When intermetallic La8MgNi6 (R-3) (no spin) is calculated with DFT (r2SCAN), the ΔHf is -0.2 eV/atom.

We ran DFT (r2SCAN) on yttrium copper scandium sulfide (YCuSc4S8) (R3m) (remark: signs depend on the cell's orientation) and found that its Pockels tensor component r33 is -4.48 pm/V, its Pockels tensor component r51 is 1.91 pm/V, its Pockels tensor component r22 is -1.63 pm/V and its Pockels tensor component r13 is 1.27 pm/V.